Simulation summary

Q: What does r²SCAN give for PtPd₄La [Cmmm]?
A: The cell volume per atom is 18 Å3/atom.

Task: estimate the r²SCAN+rVV10 result for Ca2ZnSb2 [Ibam] (at 600 K).
Answer: lattice thermal conductivity (k_L) 1.0 W m-1 K-1, isotopically pure κ_ph 1.0 W m-1 K-1, lattice thermal conductivity including grain-boundary scattering (100 nm grains) 0.78 W m-1 K-1, lattice thermal diffusivity α_L 0.71 mm²/s, isochoric heat capacity per unit volume 1.47 MJ/(m³ K) and heat-capacity-weighted relative anharmonic linewidth (% of phonon frequency) 5.0

Q: What does r²SCAN+rVV10 give for cubic BaO (100) on top of cubic Ge (110), coincidence cell 2?
A: The work of interfacial separation is 0.787 J/m², the shortest interfacial contact distance is 1.88 Å and the interfacial dipole is -2.67 eV.

Task: estimate the r²SCAN+rVV10 result for C₆H₁₈Cl₂O₆P₂Pd [Cc].
Answer: electron effective mass m_n* (density of states) 11 m0, electron effective density of states (Nc) at 300 K 9e+20 cm⁻³, CB1–CB2 separation 0.00 eV, effective hole mass for density of states calculations 24 m0, 300 K effective density of valence-band states N_V 2.9e+21 cm⁻³ and splitting of the top two valence bands 0.00 eV

Task: estimate the r²SCAN result for CeBaN₂ [P6₃/mmc].
Answer: one-dimensional rms displacement of Ba atoms at 298 K 0.088 Å, one-dimensional rms displacement of Ce atoms at 298 K 0.071 Å and one-dimensional rms displacement of N atoms at 298 K 0.106 Å

Q: What does r²SCAN+U give for VSr₂F₆ [P2₁/c]?
A: The m_e* (7° from [100]) is 0.52 m0 and the effective mass of electrons in the plane perpendicular to that direction is 0.55 m0.

Task: estimate the r²SCAN result for InPt₅Sc₄ [P4/mmm].
Answer: elastic shear modulus 42.2 GPa, E-modulus 116 GPa, Poisson's ratio σ 0.37, density ρ 11.9 g/cm3, bulk modulus B 148 GPa and universal anisotropy index (5G_V/G_R + K_V/K_R − 6) 0.62

Task: estimate the r²SCAN result for GaNiTb(100) surface [Pnma] (terminated by a half layer of Tb, with Tb beneath and, on the other side, terminated by a half layer of Tb, with Ga beneath).
Answer: avg. surface energy γ_s 1.48 J/m² and half the trace of the mean surface stress tensor (tensile positive) 1.2 N/m

Task: estimate the r²SCAN result for UPb₂TeO₈ [P2₁/c] (at a temperature of 600 K).
Answer: median MFP of heat-carrying phonons 6.4 nm, median velocity of the phonons responsible for heat conduction 1.8 km s⁻¹ and median heat-carrier lifetime 4.3 ps

Q: What does r²SCAN give for a neutral Sr monovacancy in GaSr₂BaO₄F [I4/mcm] (under strontium-rich conditions)?
A: The formation energy before relaxation is 9.75 eV and the net moment change is 2 μB.

Q: What does r²SCAN give for AgGeIO₆ [P3̄1c]?
A: The 4d-projected electron count per Ag site in the occupied bands is 9.9, the normalized first moment of the occupied Ag 4d projected density of states about the VBM is -1.06 eV, the 4s-projected electron count per Ge site in the occupied bands is 0.6, the normalized first moment of the occupied Ge 4s projected density of states about the VBM is -9.33 eV, the 4p-projected electron count per Ge site in the occupied bands is 0.9 and the normalized first moment of the occupied Ge 4p projected density of states about the VBM is -6.12 eV.

Task: estimate the r²SCAN+rVV10 result for SnBeAg₂Se₄ [I4̄].
Answer: formation energy from the elements -0.4 eV/atom

Task: estimate the r²SCAN with HSE06's shift result for a-Si–Te (41 at.% Si and 59 at.% Te) (remark: a learned potential made the glass).
Answer: optical constant n at 1550 nm 3.051

Q: What does r²SCAN + SOC give for PtAg₂Cl₂F₄ [C2/m]?
A: The hole-band spin splitting is 0.00 meV, the valence-band spin-splitting coefficient α is 0.00 eV Å, the CB spin splitting is 0.00 meV and the conduction-band spin-splitting constant α is 0.00 eV Å.

Task: estimate the rVV10 result for a two-dimensional structure of AlGaSeS [P3m1] (1 layer thick).
Answer: cleavage energy E_cl 0.3 J/m²

In the lab, HgCl2 (Pnma) shows a band gap of 4.4 eV.
Q: What does HSEsol give for HgCl₂ [Pnma]?
A: The theoretical E_g^dir is 4.21 eV.

Q: What does r²SCAN+rVV10 give for HgPm₄Se₃ [I4/mmm]?
A: The density ρ is 7.91 g/cm3, the decomposition energy (negative if stable) is 0 meV/atom and the DOS at the Fermi level is 0.33 per eV per atom.

Task: estimate the r²SCAN result for Zn₂Pt₅Ti [I4/mmm].
Answer: stiffness coefficient c11 316 GPa, stiffness coefficient c12 172 GPa, stiffness coefficient c13 188 GPa, stiffness coefficient c33 276 GPa, stiffness coefficient c44 105 GPa and stiffness coefficient c66 130 GPa

Q: What does PBEsol give for a neutral Pt monovacancy (next to 7 Ni and 5 Pt) in Ni₅Pt₇ [P2/m] (24 atoms per supercell) (remark: doubtful: it relaxed to a cell whose proportions differ from the given one's by over 8%)?
A: The electronic density of states near the Fermi level (within about 0.4 eV) is 1.500 states/eV per atom, the near-E_F spin polarization is -35.47 %, the total spin magnetic moment of the cell is 10.09 μB and the largest on-site spin moment is 0.754 μB.

Task: estimate the r²SCAN+D3(BJ) result for CuSiO3 [Pmma] (remark: not the ground state).
Answer: formation energy from the elements -2.1 eV/atom

Task: estimate the r²SCAN result for a neutral Ni monovacancy in CuNiTh [Pmma] (under nickel-rich conditions).
Answer: E_form 1.1 eV

Q: What does r²SCAN give for YPtCrO6 [P-31c]?
A: The plasma frequency is 0.69 eV, the √⟨v_F²⟩ is 0.79 ×10⁵ m/s, the ρ_0 × λ is 88.1 ×10⁻¹⁶ Ω m², the plasma frequency along the direction where it is lowest is 0.66 eV, the highest plasma frequency ω_p in any direction is 0.74 eV and the ρ_0λ along the best axis is 78.9 ×10⁻¹⁶ Ω m².

Task: estimate the r²SCAN shifted to the HSE06 gap result for NaSb₃O₄Cl₂ [Amm2].
Answer: direct absorption edge (α = 1 μm⁻¹) 3.49 eV, theoretical blueshift of the absorption onset from the bandgap 0.68 eV, direct absorption edge (α = 10 μm⁻¹) 4.22 eV, direct optical absorption coefficient α at λ = 589 nm 0.00 per μm and ideal solar cell efficiency for a 0.5 μm thick absorber with direct absorption only 1.0 %

Task: estimate the r²SCAN result for TiAl₈Sc₇F₄₈ [R3̄].
Answer: cell volume per atom 13 Å3/atom